Simulation summary

- In2Sc2YN5 (I4/mmm): HSE06 hybrid DFT unit-cell volume (20 atoms) 250.0 Å³
- marcasite RuP2: SevenNet-l3i5 (machine-learned potential) unit-cell volume (6 atoms) 88.43 Å³
- tetragonal YLiO2: MACE-MPA-0+D3(BJ) (machine-learned potential) (remark: doubtful: it relaxed to a cell whose proportions differ from the given one's by over 8%) unit-cell volume 197.9 Å³, number of formula units Z 4, volume per atom 12.37 Å³
- FeVTa6 (Fmmm): GGA-PBEsol unit-cell volume 516.0 Å³, number of atoms in the cell 32
- BeNiMn (P63/mmc): r2SCAN meta-GGA unit-cell volume 62.88 Å³, number of atoms in the cell 6, volume per atom 10.48 Å³
- TiGe3O8 (Immm): SevenNet-l3i5+D3(BJ) (machine-learned potential) unit-cell volume 235.7 Å³, number of atoms in the cell 24
- HfTiC (Fmmm): GGA-PBEsol unit-cell volume 307.5 Å³, number of atoms in the cell 24
- La3YIn4 (P4/mmm): PET-OMat-S (machine-learned potential) unit-cell volume (Z = 1) 239.4 Å³
- Al4PtCo5La2 (Cmmm): GGA-PBEsol unit-cell volume (Z = 2) 370.7 Å³
- YYbGe2O7 (C2): r2SCAN meta-GGA unit-cell volume (22 atoms) 304.7 Å³
- Hf2AgSe4 (P2/m): r2SCAN+rVV10 unit-cell volume (Z = 11) 1850 Å³
- Hf5Sc (P-62m): r2SCAN meta-GGA unit-cell volume 135.2 Å³, number of formula units Z 1, volume per atom 22.53 Å³
- trigonal Se: r2SCAN+rVV10 unit-cell volume (3 atoms) 80.63 Å³
- HfCaN2 (I41/amd): HSE06 hybrid DFT unit-cell volume (16 atoms) 206.0 Å³, volume per atom 12.88 Å³
- Fe3PdN (Pm-3m): MS-PBEl unit-cell volume (Z = 1) 56.74 Å³
- CdCuAgSiS4 (Pc): r2SCAN meta-GGA unit-cell volume 329.6 Å³, number of atoms in the cell 16
- MgCdSSe (P-4m2): AM05 unit-cell volume 208.7 Å³, number of formula units Z 2
- SnHfO3 (Pnma): r2SCAN meta-GGA unit-cell volume 301.6 Å³, number of formula units Z 4
- zincite (ZnO): PBE+D3 unit-cell volume (4 atoms) 48.72 Å³
- In2SbAs (P-4m2): r2SCAN+D3(BJ) unit-cell volume 125.3 Å³, number of formula units Z 1, volume per atom 31.32 Å³
- Y2BaO4 (Pnma): r2SCAN meta-GGA unit-cell volume (Z = 4) 436.2 Å³
- W2RhPt (Pmm2): r2SCAN meta-GGA unit-cell volume (4 atoms) 59.64 Å³
- InAu3 (Pm-3m): r2SCAN meta-GGA unit-cell volume 73.71 Å³, number of formula units Z 1
- CdMgKCsSb2 (Pmm2): MACE-MPA-0 (machine-learned potential) unit-cell volume 215.4 Å³, number of formula units Z 1
- TaHfK2O6 (P4/mmm): DFT-LDA unit-cell volume (Z = 1) 130.5 Å³, volume per atom 13.05 Å³
- CaZrO3 (Cmcm): rigid-ion Morse (force field) unit-cell volume 527.3 Å³, number of atoms in the cell 40
- antifluorite Li2Te (Fm-3m): HSE06 hybrid DFT unit-cell volume (12 atoms) 272.0 Å³
- TeSe (P2): PET-OMAD-S+D3(BJ) (machine-learned potential) (remark: doubtful: it relaxed to a cell whose proportions differ from the given one's by over 8%) unit-cell volume (Z = 3) 156.9 Å³
- GaLaMg (P-62m): GGA-PBEsol unit-cell volume 222.0 Å³, number of atoms in the cell 9
- AlGa2P3 (Cm): GFN1-xTB (tight binding) unit-cell volume (Z = 4) 530.8 Å³, volume per atom 22.11 Å³
- CuZr2P (Amm2): HSE06 hybrid DFT unit-cell volume (Z = 2) 136.1 Å³
- TiSnPb2O6 (R3m): GGA-PBEsol unit-cell volume (hexagonal axes, Z = 3) 389.3 Å³, volume per atom 12.98 Å³